Within r2SCAN+rVV10, CsSmTe<sub>3</sub>Zn (No. 63) (remark: 4f moments left out) is found to have a total magnetic moment of 0.00 μB per formula unit.
Within r²SCAN, FeNiPt (No. 63) is found to have a total spin moment of 4.37 μB/formula unit.
Within GGA-PBE, orthorhombic BMn<sub>2</sub> (No. 70) is found to have a total spin moment of 0.00 μB/formula unit.
FeH<sub>4</sub>KO<sub>14</sub>P<sub>4</sub> (No. 2) was studied in r2SCAN+U+rVV10, where its magnetic moment per formula unit equals 0.00 μB.
Within PBE+D2, CdCl2-type Cl<sub>2</sub>Ni (No. 166) (remark: other calculations of this phase find no net moment) is found to have a net magnetic moment per formula unit of 2.00 μB.
Ni<sub>2</sub>ScSi<sub>3</sub> (No. 139) was studied in r²SCAN (remark: the magnetic order is undecided), where its total magnetic moment per formula unit equals 0.35 μB.
NaBa2GdS4 (Fmm2) was studied in r²SCAN, where its net magnetic moment equals 0.00 μB per formula unit.
CoNi<sub>4</sub>Rh<sub>2</sub>Ru<sub>5</sub> (No. 8) was studied in HSEsol (remark: another spin order may be lower), where its total magnetic moment equals 10.87 μB per formula unit.
Within GGA-PBE, Ba<sub>2</sub>O<sub>6</sub>RuTa (No. 123) (remark: another spin order may be lower) is found to have a net magnetic moment of 1.06 μB/formula unit.
MnPd<sub>5</sub> (No. 65) was studied in optB86b-vdW+SOC, where its total magnetic moment equals 4.96 μB/formula unit.
VSn4S4Se6 (P3m1) was studied in rev-vdW-DF2 (remark: another spin order may be lower), where its total magnetic moment per formula unit equals 1.12 μB.
InMnO<sub>3</sub> (No. 185) was studied in r2SCAN+U (remark: the magnetic order is undecided), where its magnetic moment equals 1.33 μB per formula unit.
L10 FePt (P4/mmm) was studied in r²SCAN, where its total spin moment per formula unit equals 3.6 μB.
Within r²SCAN, La<sub>5</sub>Sn<sub>4</sub> (No. 62) (remark: the magnetic order is undecided) is found to have a net moment of 0.81 μB per formula unit.
Within optB86b-vdW, Hf2MnN (Cmcm) (remark: another spin order may be lower) is found to have a magnetic moment of 3.39 μB per formula unit.
Ca<sub>16</sub>CuO<sub>48</sub>Ti<sub>15</sub> (No. 2) was studied in r2SCANh (remark: the magnetic order is undecided), where its total spin moment equals 1.00 μB per formula unit.
Sc<sub>2</sub>Te<sub>3</sub>V (No. 193) was studied in r2SCAN+rVV10, where its magnetic moment equals 0.00 μB per formula unit.
Within GGA-PBE, Li5Cu2O4(O2)4 (P2/m) is found to have a net moment of 5.00 μB/formula unit.
Within r²SCAN, AlHfY (No. 129) is found to have a total spin moment per formula unit of 0.00 μB.
Al<sub>2</sub>As<sub>4</sub>Sr<sub>3</sub> (No. 15) was studied in r2SCAN+rVV10, where its magnetic moment equals 0.00 μB/formula unit.
Within r²SCAN, Al<sub>2</sub>CoPt (No. 4) (remark: another spin order may be lower) is found to have a total spin moment of 1.05 μB/formula unit.
Ge<sub>2</sub>W (No. 139) was studied in r²SCAN, where its net magnetic moment equals 0.00 μB/formula unit.
Within r2SCAN+U, BaSr3Ti4O12 (P4/mmm) is found to have a total magnetic moment of 0.00 μB per formula unit.
Within r²SCAN, H<sub>12</sub>KMg<sub>4</sub>Na<sub>3</sub> (No. 204) is found to have a total magnetic moment per formula unit of 0.00 μB.
Within HSE, FeNiY<sub>2</sub> (No. 123) (remark: another spin order may be lower) is found to have a magnetic moment of 2.11 μB/formula unit.
Hg<sub>5</sub>Pd<sub>2</sub> (No. 72) was studied in r²SCAN, where its magnetic moment equals 0.00 μB/formula unit.
Within r2SCAN+rVV10, O<sub>2</sub>Te (No. 15) is found to have a net magnetic moment of 0.00 μB per formula unit.
Within r²SCAN, LiHf2Al5 (Pbam) is found to have a total spin moment per formula unit of 0.00 μB.
ThRu3Si2 (P6/mmm) was studied in r²SCAN, where its magnetic moment equals 0.00 μB per formula unit.
Hf8C3N2 (C2/m) was studied in r²SCAN, where its net moment equals 0.00 μB/formula unit.
Tl3NbO4 (Imm2) was studied in r²SCAN, where its magnetic moment per formula unit equals 0.00 μB.
Au<sub>3</sub>RbSe<sub>2</sub> (No. 164) was studied in r2SCAN+rVV10, where its magnetic moment per formula unit equals 0.00 μB.